DFT results

cubic HfW$_2$(100) covered by cubic PtAl(100); r2SCAN+rVV10; work of separation 3.75 J m-2; smallest cross-interface atomic separation 2.51 Å; CPD 0.634 eV
hexagonal SrAg$_5$(0001) covered by cubic PtIn$_2$(111); r2SCAN+rVV10; work of separation 1.59 J m-2; smallest cross-interface atomic separation 2.64 Å; CPD -0.07 eV
P-3m1 PtS2(0001) on Fm-3m KCl(100); r2SCAN+rVV10; work of separation 0.243 J m-2; smallest cross-interface atomic separation 3.46 Å; dipole-induced potential shift at the interface 0.319 eV
orthorhombic OsAs$_2$(010) covered by rhombohedral MgTiO$_3$(01$\bar{1}$2); r2SCAN+rVV10; work of separation 0.468 J m-2; smallest cross-interface atomic separation 1.86 Å; dipole-induced potential shift at the interface -0.965 eV
tetragonal AlInP$_2$(100) [zincblende (110)] covered by cubic Li(110); r2SCAN+rVV10 (remark: this method failed a lab check: work of separation); work of separation 1.76 J m-2
cubic TiPtGe(110) covered by orthorhombic Sr$_3$SiO(100); r2SCAN+rVV10; work of separation 1.60 J m-2; smallest cross-interface atomic separation 2.52 Å
tetragonal BaSrTi$_2$O$_6$(100) [perovskite (110)] covered by cubic BP(110); r2SCAN+rVV10; work of separation 1.70 J m-2; smallest cross-interface atomic separation 1.46 Å; dipole-induced potential shift at the interface 1.89 eV
Ba(110) bonded to ZrO2-terminated BaZrO$_3$(001); r2SCAN+rVV10 (remark: this method failed a lab check: a work of adhesion's change between two substrates); work of separation 1.54 J m-2; work of adhesion (limited to the metal's work of cohesion) 0.80 J m-2; wetting angle 0 degrees
orthorhombic NbB(001) covered by orthorhombic Hf$_3$AlN(010); r2SCAN+rVV10; work of separation 5.23 J m-2; smallest cross-interface atomic separation 2.23 Å; CPD 0.89 eV
tetragonal Ca$_4$Bi$_2$O(001) covered by rhombohedral Y$_2$C(10$\bar{1}$4); r2SCAN+rVV10 (remark: this method failed a lab check: work of separation); work of separation 0.78 J m-2
cubic Cu(100) covered by cubic HoTl(100), lattice match 4; r2SCAN+rVV10; work of separation 2.95 J m-2; smallest cross-interface atomic separation 2.56 Å; CPD -1.08 eV
bilayer Ti2PTe2; r2SCAN+rVV10 (remark: this method failed a lab check: work of separation); work of separation 0.361 J m-2
cubic Mg$_2$Ge(111) covered by rhombohedral Sr$_2$NI(10$\bar{1}$4); r2SCAN+rVV10; work of separation 0.853 J m-2; smallest cross-interface atomic separation 2.03 Å; dipole-induced potential shift at the interface -0.829 eV
hexagonal YGa$_2$(0001) covered by hexagonal Ru(0001); r2SCAN+rVV10; work of separation 3.71 J m-2; smallest cross-interface atomic separation 2.46 Å; CPD 0.73 eV
W(110) (Im$\bar{3}$m) covered by tetragonal Zr$_3$Ge(110); r2SCAN+rVV10; work of separation 4.53 J m-2; smallest cross-interface atomic separation 2.60 Å; CPD -1.22 eV
hexagonal Pr(0001) covered by tetragonal Sn(110), lattice match 2; r2SCAN+rVV10; work of separation 2.27 J m-2; smallest cross-interface atomic separation 3.08 Å; CPD 1.22 eV